DFT results

r2SCAN with HSE06 band edges run on CdGaAsS (R3m, No. 160), O_{As} defect, in the growth regime where the defect forms most readily finished: formation energy with Fermi level at valence band top (charge +1) = 1.41 eV, formation energy with Fermi level at valence band top (charge -1) = 3.75 eV
r2SCAN with HSE06 band edges run on ScO2 (scandium oxide) (C2/m, No. 12), N_{O} defect, 4i, frac. coords. 0.4 0 0.55, atomic μ fixed by the host's decomposition phases (remark: further charges may be stable) finished: formation energy with Fermi level at valence band top (charge +3) = 2.09 eV, formation energy with Fermi level at valence band top (charge +1) = 2.22 eV, formation energy with Fermi level at valence band top (charge 0) = 4.20 eV, formation energy with Fermi level at valence band top (charge -1) = 6.70 eV
r2SCAN with HSE06 band edges run on Ag2BeSiS4 (I-4, No. 82), Mn_{Be} defect, in the growth regime where the defect forms most readily (remark: further charges may be stable) finished: formation energy with Fermi level at valence band top (charge -1) = 3.48 eV, formation energy with Fermi level at valence band top (charge -2) = 7.30 eV, formation energy with Fermi level at valence band top (charge -3) = 10.83 eV
r2SCAN+rVV10 with HSE06 band edges run on Cd2SeS (P3m1, No. 156), Nd_{Cd} defect, Wyckoff site 1a, (x, y, z) = (0, 0, 0), atomic chemical potentials minimizing the defect formation energy finished: formation energy with Fermi level at valence band top (charge +1) = -0.43 eV, formation energy with Fermi level at valence band top (charge 0) = 1.28 eV
r2SCAN+rVV10 with HSE06 band edges run on Te2SeO7 (Pmn21, No. 31), V_{O} defect, 4b position, fractional coordinates 0.16, 0.43, 0.24, equilibrated with the material's decomposition products finished: formation energy with Fermi level at valence band top (charge +2) = -1.82 eV
r2SCAN+rVV10 with HSE06 band edges run on BiPS4 (Ibca, No. 73), Fe_{Bi} defect, 8e (0, 0.25, 0.11), under optimal growth conditions for forming this defect (remark: further charges may be stable) finished: formation energy with Fermi level at valence band top (charge +3) = -1.49 eV, formation energy with Fermi level at valence band top (charge +2) = -0.85 eV, formation energy with Fermi level at valence band top (charge +1) = 0.58 eV, formation energy with Fermi level at valence band top (charge 0) = 1.08 eV, formation energy with Fermi level at valence band top (charge -1) = 2.44 eV, formation energy with Fermi level at valence band top (charge -2) = 4.86 eV
r2SCAN+rVV10 with HSE06 band edges run on Bi3O2S3 (I4/mmm, No. 139), V_{O} defect, in the growth regime where the defect forms most readily finished: formation energy with Fermi level at valence band top (charge +2) = -0.11 eV, formation energy with Fermi level at valence band top (charge +1) = 0.72 eV, formation energy with Fermi level at valence band top (charge 0) = 1.56 eV
r2SCAN with HSE06 band edges run on Sb2O3 (Pccn, No. 56), Cl_{O} defect, 8e (0.15, 0.06, 0.86), under optimal growth conditions for forming this defect finished: formation energy with Fermi level at valence band top (charge +1) = -0.47 eV, formation energy with Fermi level at valence band top (charge -1) = 4.42 eV
r2SCAN with HSE06 band edges run on chalcopyrite BeSiAs2, H_{i} defect, in the growth regime where the defect forms most readily finished: formation energy with Fermi level at valence band top (charge +1) = 1.35 eV, formation energy with Fermi level at valence band top (charge -1) = 3.04 eV
r2SCAN+rVV10 with HSE06 band edges run on CuGa2AsTe2 (I-4m2), Ga vacancy, in the growth that favours it most (remark: further charges may be stable) finished: formation energy with Fermi level at valence band top (charge -2) = 2.27 eV, formation energy with Fermi level at valence band top (charge -3) = 2.78 eV
r2SCAN with HSE06 band edges run on calcium-ferrite-type CaCo2O4, F_{O} defect, 4c site (0.3, 0.25, 0.85), most favorable growth conditions for this defect (remark: further charges may be stable) finished: formation energy with Fermi level at valence band top (charge +1) = 0.04 eV, formation energy with Fermi level at valence band top (charge 0) = 1.96 eV
r2SCAN with HSE06 band edges run on Ba2ZnO3 (C2/c), F on O's site, site 8f at 0.18 0.33 0.87, in the growth that favours it most finished: formation energy with Fermi level at valence band top (charge +1) = -1.83 eV, formation energy with Fermi level at valence band top (charge -1) = 5.53 eV